First-principles data

r²SCAN run on inverse perovskite Ba3OPb in #221 finished: cell volume (Z = 1) = 165.1 Å³, volume per atom = 33.02 Å³
r²SCAN run on triclinic K2SSb2Te3 in #1 finished: cell volume = 306.2 Å³, number of atoms in the cell = 8
revTPSS run on ScRhCuSi2 in I-4m2 finished: cell volume = 147.1 Å³, number of atoms in the cell = 10
rVV10 run on trigonal GeP2Si in #156 finished: cell volume (4 atoms) = 94.83 Å³
r2SCAN+rVV10 run on hexagonal AgK5S3 in #189 finished: cell volume (9 atoms) = 285.2 Å³
LAK run on cubic AcAs in #225 finished: cell volume (Z = 4) = 276.8 Å³
HISS run on Cu2InAlS4 in I-4 finished: cell volume = 317.8 Å³, number of formula units Z = 2
PBE run on orthorhombic AgIn6Ni5 in #47 finished: cell volume (Z = 1) = 222.5 Å³
r²SCAN run on orthorhombic Ag2InSn3 in #42 finished: cell volume (24 atoms) = 561.4 Å³
r²SCAN run on monoclinic AlInNb2O8 in #8 finished: cell volume = 313.9 Å³, number of formula units Z = 2, volume per atom = 13.08 Å³
rev-vdW-DF2 run on monoclinic Mo2STe3 in #8 finished: cell volume = 576.2 Å³, number of atoms in the cell = 24, volume per atom = 24.01 Å³
PBEsol run on trigonal Bi2Mg2Sr in #164 finished: cell volume = 156.7 Å³, number of formula units Z = 1, volume per atom = 31.35 Å³